Computed values

ZnMn2F6 (P42/mnm), (110) surface, ending in 3 F over Zn2Mn4F6 by r2SCAN+U => specific surface energy 0.57 J/m^2
AuRhS2 (C2/c, monoclinic) by r2SCAN meta-GGA => volume per atom 18.5 A^3/atom
Rb3Br2Cl (Immm, orthorhombic) by r2SCAN+rVV10 => energy above the convex hull 8 meV atom⁻¹, atomisation energy per atom 3.20 eV atom⁻¹, theoretical density 3.25 g cm⁻³
Sr3Hg2 (P4/mbm, tetragonal) by r2SCAN meta-GGA => 450 nm reflectance 77 %, 550 nm reflectance 67 %, 633 nm reflectance 71 %, 650 nm reflectance 71 %
Zr5CoBi3 (P63/mcm, hexagonal) by r2SCAN meta-GGA => bulk modulus 106 GPa
Fe(SO4)F (C2/c) by r2SCAN+U shifted to the HSE06 gap => n_∞ 1.77, high-frequency dielectric constant 3.14, index of refraction n for 589 nm light 1.82, long-wavelength Δn 0.070, birefringence at 589 nm 0.094, ν_d 18
InAl4Sb5 (Imm2, orthorhombic), antimony monovacancy (V_{Sb}), site multiplicity 2, Wyckoff letter b, coordinates 0, 0.5, 0.22 by r2SCAN+rVV10 with HSE06 band edges (remark: further charges may be stable) => (1+/1−) thermodynamic transition level above the valence band edge 0.56 eV, (1+/1−) thermodynamic transition level below the conduction band edge 1.04 eV, (1−/2−) thermodynamic transition level above the valence band edge 1.28 eV, (1−/2−) thermodynamic transition level below the conduction band edge 0.32 eV, (2−/3−) thermodynamic transition level above the valence band edge 1.29 eV, (2−/3−) thermodynamic transition level below the conduction band edge 0.31 eV
AlB2-type MgB2 (P6/mmm), dilute Mo solute by r2SCAN meta-GGA (remark: it replaces Mg; with a chemical potential of -0.22 eV for the replaced atom) => solution energy E_sol (elemental solute reference) -1.29 eV
HgCd7Te8 (F-43m, cubic) by r2SCAN+rVV10 => a-axis lattice thermal conductivity at 300 K (r2SCAN, phonon BTE) 1.79 W/m-K, b-axis lattice thermal conductivity at 300 K from the Boltzmann transport equation with r2SCAN 1.79 W/m-K, lattice thermal conductivity along [001] at 300 K obtained by solving the BTE with r2SCAN force constants 1.79 W/m-K, cutoff MFP giving half of the total lattice thermal conductivity at 300 K by the BTE with the r2SCAN meta-GGA 38.1 nm, r2SCAN-BTE orientationally averaged lattice thermal conductivity at 300 K in the isotopically pure limit 1.80 W/m-K, proportion of heat-carrying phonon scattering due to four-phonon interactions in an r2SCAN BTE calculation at 300 K 33.0 %
YGa3O6 (P21/c, monoclinic) by r2SCAN meta-GGA => computed band gap 3.35 eV
Au5Ag2In6Sb2 (P1), Pb substituting for In (site 4 of 6), 1 in 12 by DFT (PBEsol) => substitutional energy 0.39 eV
AgPd(CO3)2 (P-1, triclinic) by r2SCAN meta-GGA => average Bader charge of Ag 0.83 e, average Bader charge of Pd 1.37 e, average Bader charge of C 2.36 e, average Bader charge of O -1.15 e
BiCrHfO6 (P42nm) by r2SCAN+U => energy above the convex hull 115 meV atom⁻¹, theoretical density 8.17 g cm⁻³, formation energy with SOC -2.263 eV atom⁻¹
Ta5Nb4Pd (P4/mmm, tetragonal) by r2SCAN meta-GGA => bulk modulus 194 GPa
tetragonal MoSi2(001)/cubic PbS(100) interface by r2SCAN+rVV10 => minimum distance across the interface d_min 2.17 Å, interface dipole potential step ΔV 0.44 eV
Sn3Si4Ge2C3 (Cm, monoclinic) by HSE06 hybrid DFT => volume per atom 18.4 A^3/atom